{"compound": "Cd4MgHgSe4Te2", "space_group": "Pmm2, No. 25", "system": "at 1.5 GPa", "method": "DFT-HSE06", "volume [Å³/atom]": 29.8}
{"compound": "Na2CuH3", "space_group": "Cmce, No. 64", "system": "Mg atom occupying a Na lattice site, Wyckoff position 8f (0, 0.15, 0.57), chemical potentials set by the host's decomposition products", "method": "r2SCAN with HSE06 band edges", "energy of formation for net charge +1 with the electron chemical potential at the VBM [eV]": -0.95}